Computed values

AgGeBr3 (R3c)
functional: r2SCAN+rVV10
unit cell volume (hexagonal axes): 881.7 Å³
number of formula units Z: 6
volume per atom: 29.39 Å³